We ran r2SCAN+rVV10 on CsLiBeI4 (P21/m) and found that its electrons per atom (filled shells, Cs 5p) is 6.0, its band centre from the valence band top (filled shells, Cs 5p) is -7.94 eV, its electrons per atom (filled shells, I 5p) is 5.4 and its band centre from the valence band top (filled shells, I 5p) is -1.72 eV.
When LiAgRhCl6 (P-31c) is calculated with DFT-r2SCAN, the electrons per atom (filled shells, Ag 4d) is 9.7, the band centre from the Fermi level (filled shells, Ag 4d) is -2.43 eV, the electrons per atom (filled shells, Rh 4d) is 7.5, the band centre from the Fermi level (filled shells, Rh 4d) is -2.66 eV, the electrons per atom (filled shells, Cl 3p) is 5.4 and the band centre from the Fermi level (filled shells, Cl 3p) is -2.52 eV.
We ran r2SCAN+rVV10 on C8H6S2 (P21/c) and found that its electrons per atom (filled shells, C 2p) is 3.1, its band centre from the valence band top (filled shells, C 2p) is -5.57 eV, its electrons per atom (filled shells, H 1s) is 0.7, its band centre from the valence band top (filled shells, H 1s) is -6.73 eV, its electrons per atom (filled shells, S 3p) is 3.9 and its band centre from the valence band top (filled shells, S 3p) is -3.97 eV.
We ran DFT-r2SCAN on Zn2HfO4 (C2/m) and found that its electrons per atom (filled shells, Zn 3d) is 9.9, its band centre from the valence band top (filled shells, Zn 3d) is -4.39 eV, its electrons per atom (filled shells, Hf 5d) is 1.7, its band centre from the valence band top (filled shells, Hf 5d) is -3.39 eV, its electrons per atom (filled shells, O 2p) is 5.2 and its band centre from the valence band top (filled shells, O 2p) is -2.54 eV.